an optimally tuned hybrid with spin-orbit coupling run on rhombohedral LaAgO2 (space group R-3m, no. 166) finished: calculated energy gap = 4.7 eV
HSE06 run on monoclinic ZrO2 (space group P21/c), Sc on Zr's site next to Si on Zr's site (remark: the host may rearrange around Sc_Zr–Si_Zr(+2); the host may rearrange around Sc_Zr(+1)) finished: binding energy (Sc_Zr[+1] + Si_Zr[+1] → (Sc_Zr-Si_Zr)[+2], energy released on pairing) = 0.33 eV
r2SCAN+rVV10 run on monoclinic CaMgSn2Se4 (space group P2/m, no. 10) finished: average Bader volume of Ca = 13.6 Å^3, average Bader volume of Mg = 6.8 Å^3, average Bader volume of Sn = 23.3 Å^3, average Bader volume of Se = 34.0 Å^3
HSE06 run on Sc6WO12 (space group R-3), Nb on W's site finished: (+1/-1) level relative to the valence band maximum = 0.92 eV, (+1/-1) level's depth below the conduction band minimum = 3.73 eV
r2SCAN run on orthorhombic Zr3CoRh2 (space group Cmmm, no. 65) finished: electric field gradient (EFG) Vzz at cobalt nuclei = -0.72 ×10²¹ V/m², Co quadrupolar asymmetry parameter ηQ = 0.82, magnitude of CQ(Co) = 7.36 MHz, highest NQR transition frequency for Co = 1.46 MHz
r2SCAN run on tetragonal AgHg2AlTe4 (space group I-42m, no. 121) finished: electron-phonon coupling strength calculated with r2SCAN at a hole concentration of 0.1 per atom = 0.47, r2SCAN ωln for hole doping of 0.1 per atom = 5.9 meV, superconducting critical temperature Tc at a hole doping of 0.1 per atom (anisotropic theory, r2SCAN) = 0.5 K, superconducting Tc at 0.1 holes/atom (r2SCAN) = 0.5 K
HSE12 run on Al3NbW2Ag2 (space group Pmm2), at 3 GPa finished: density of states within about 0.2 eV of the Fermi energy = 0.283 states/eV per atom
r2SCAN+rVV10 with HSE06 band edges run on monoclinic As2Se2S (space group C2/m, no. 12), fluorine at the sulfur position, optimal growth conditions for forming the defect finished: formation energy at the VBM for charge state +1 = -0.08 eV, formation energy at the VBM for charge state 0 = 0.96 eV, formation energy at the VBM for charge state -1 = 1.40 eV
r2SCAN with HSE06 band edges run on orthorhombic Y2ZnS4 (space group Pnma, no. 62), aluminum at the zinc position, optimal growth conditions for forming the defect finished: formation energy at the VBM for charge state +1 = -2.46 eV, formation energy at the VBM for charge state 0 = 0.76 eV, formation energy at the VBM for charge state -1 = 4.38 eV
r2SCAN run on trigonal Fe5Si (space group P-3m1, no. 164), (0001)-oriented surface, terminated by Si over Fe finished: WF = 4.9 eV
r2SCAN run on tetragonal Mg5PdAg4 (space group P4/mmm, no. 123) finished: electric field gradient (EFG) Vzz at palladium nuclei = 1.18 ×10²¹ V/m², Pd quadrupolar asymmetry parameter ηQ = 0.00, magnitude of CQ(Pd) = 18.8 MHz, highest NQR transition frequency for Pd = 5.65 MHz
PBEsol run on Cd3Hg2SeTe4 (space group R3m) finished: min. optical phonon freq. at Γ (imag. as negative) = 16.88 cm^-1, average lattice thermal conductivity at 300 K = 1.700 W/mK, phonon thermal conductivity perpendicular to the c-axis at 300 K = 1.893 W/mK, Tr(κL)/3 at 300 K with zero isotopic mass variance = 1.710 W/mK
r2SCAN run on YRu4Sn6 (space group I-42m) finished: orbital-resolved DOS at EF for Y 4d (eV⁻¹ per Y atom) = 0.58, orbital-resolved DOS at EF for Ru 4d (eV⁻¹ per Ru atom) = 0.92, orbital-resolved DOS at EF for Sn 5s (eV⁻¹ per Sn atom) = 0.031, orbital-resolved DOS at EF for Sn 5p (eV⁻¹ per Sn atom) = 0.36
r2SCAN+rVV10 run on amorphous Si84B10La6 oxynitride with 67% N (remark: a learned potential made the glass) finished: ρ = 3.118 g/cc, Young's modulus of elasticity = 172.718 GPa, mean cation coordination number = 4.073, mean bond length = 1.780 Å, energy of formation ΔEf = -1.645 eV per atom
r2SCAN run on triclinic Na7Al3O8 (space group P-1, no. 2) finished: hole effective mass mh* at 6° from the (100) normal = 11 m_e
r2SCAN run on Sr2ZnNbO6 (space group C2/m) finished: zinc 3d occupation number per atom = 9.8, EF-referenced center of mass of the occupied Zn 3d partial DOS = -4.93 eV, niobium 4d occupation number per atom = 2.6, EF-referenced center of mass of the occupied Nb 4d partial DOS = -3.52 eV, oxygen 2p occupation number per atom = 5.1, EF-referenced center of mass of the occupied O 2p partial DOS = -2.00 eV